DFT results

Task: estimate the hybrid DFT (HSE06) result for K2Sn3Te5 (space group C2/m).
Answer: unit-cell volume 760.0 Å³, number of formula units Z 2 and volume per atom 38.00 Å³

Q: What does hybrid DFT (HSE06) give for SrCaCdSb2 (space group No. 36)?
A: The volume of the conventional unit cell (Z = 4) is 631.2 Å³.

Task: estimate the DFT (r2SCAN) result for Mn3FeSi4 (space group No. 146).
Answer: unit cell volume (hexagonal axes, Z = 3) 278.4 Å³

Q: What does PET-OMAD-S (machine-learned potential) give for Na2Zn2AsP (space group No. 115)?
A: The unit cell volume is 116.0 Å³, the number of formula units Z is 1 and the volume per atom is 19.34 Å³.

Q: What does DFT (r2SCAN) give for Y2Se2S (space group Cmcm)?
A: The unit cell volume (20 atoms) is 494.8 Å³.

Task: estimate the DFT (r2SCAN) result for Pd6PtCu (space group No. 123).
Answer: unit cell volume 116.8 Å³ and number of atoms in the cell 8

Task: estimate the PET-OMAD-S (machine-learned potential) result for CdIn4P4Se (space group No. 160).
Answer: cell volume (hexagonal axes, 30 atoms) 777.6 Å³

Task: estimate the PBE+D3(BJ) result for In2SbBr (space group No. 187).
Answer: volume of the conventional unit cell 326.6 Å³ and number of formula units Z 2

Task: estimate the r2SCAN+rVV10 result for CsTl4F5 (space group No. 2).
Answer: unit cell volume 219.6 Å³ and number of formula units Z 1

Q: What does r2SCAN+rVV10 give for SnMo3SiN5 (space group R-3m)?
A: The cell volume V (hexagonal axes) is 681.6 Å³ and the number of formula units Z is 6.

Q: What does DFT (r2SCAN) give for Ca2Pt3Sn5 (space group No. 36)?
A: The unit cell volume (40 atoms) is 881.2 Å³ and the volume per atom is 22.03 Å³.

Q: What does r2SCAN+D3(BJ) give for TiPtS3Se (space group No. 156)?
A: The conventional cell volume (Z = 1) is 116.7 Å³.

Task: estimate the DFT (r2SCAN) result for Fe7Co8Sb (space group No. 221).
Answer: unit-cell volume 191.7 Å³ and number of formula units Z 1

Q: What does DFT (r2SCAN) give for Sr2Pd3MgBi4 (space group No. 115)?
A: The unit cell volume (10 atoms) is 263.3 Å³ and the volume per atom is 26.33 Å³.

Task: estimate the PET-OMat-S (machine-learned potential) result for MnCoPdNi (space group No. 47).
Answer: volume of the conventional unit cell (4 atoms) 50.09 Å³ and volume per atom 12.52 Å³

Task: estimate the PET-OMat-S+D3(BJ) (machine-learned potential) result for orthorhombic ZnGeN2.
Answer: conventional cell volume 183.6 Å³ and number of formula units Z 4

Task: estimate the r2SCAN+rVV10 result for KBiP2S6 (space group No. 7).
Answer: unit cell volume 469.4 Å³ and number of atoms in the cell 20

Task: estimate the DFT (r2SCAN) result for Ti2MoNbC4 (space group No. 99).
Answer: cell volume (Z = 1) 83.79 Å³ and volume per atom 10.47 Å³

Task: estimate the PET-OMAD-S (machine-learned potential) result for Y4InSnC2 (space group No. 187).
Answer: cell volume V 175.6 Å³ and number of formula units Z 1

Q: What does DFT-LDA give for RbIF2 (space group No. 12)?
A: The conventional cell volume (8 atoms) is 187.5 Å³.

Task: estimate the vdW-DF2 result for HfV2InC (space group P4/mmm).
Answer: unit cell volume (5 atoms) 79.84 Å³

Q: What does r2SCANh give for AlSbTe (space group No. 157)?
A: The cell volume V (Z = 3) is 338.2 Å³.

Task: estimate the DFT (r2SCAN) result for BaAg2SiTe4 (space group No. 23).
Answer: unit cell volume (Z = 2) 521.6 Å³

Q: What does DFT (PBEsol) give for Cd3Hg5S7Se (space group No. 156)?
A: The conventional cell volume is 410.8 Å³ and the number of formula units Z is 1.